Computed values

With r²SCAN, we obtain for CdRb2O2 (Pbcn) a computed Kane energy at the minimum direct band gap of 0.62 eV. Calculations on Si2P4O3F2 (P-1) with r2SCAN+rVV10 yield a computed Kane energy at the minimum direct band gap of 1.74 eV. With r²SCAN, we obtain for SnF3 (Fm-3m) a computed Kane energy at the minimum direct band gap of 3.82 eV. Calculations on SnK2I4 (C2/m) with r2SCAN+rVV10 yield a computed Kane energy at the minimum direct band gap of 1.40 eV. With r2SCAN+U, we obtain for AuFeK2F6 (Fm-3m) (gap: HSE06, wavelength: 589, thickness: 500) a computed Kane energy at the minimum direct band gap of 0.00 eV. Calculations on AlNa3P2 (Ibam) with r²SCAN yield a computed Kane energy at the minimum direct band gap of 2.12 eV. Calculations on chalcopyrite ZnSnP2 (I-42d) (gap: HSE06, wavelength: 589, thickness: 500) with r2SCAN+rVV10 yield a computed Kane energy at the minimum direct band gap of 12.63 eV. Calculations on GaAsO4 (P21/c) with r2SCAN+rVV10 yield a computed Kane energy at the minimum direct band gap of 0.00 eV. With r2SCAN+rVV10, we obtain for SrN3Cl (P21/m) (gap: HSE06, wavelength: 589, thickness: 500) a computed Kane energy at the minimum direct band gap of 1.68 eV. With r2SCAN+rVV10, we obtain for LiGe2N3 (Cmc21) a computed Kane energy at the minimum direct band gap of 3.59 eV. With r²SCAN, we obtain for SnAlBaH (P3m1) a computed Kane energy at the minimum direct band gap of 0.93 eV.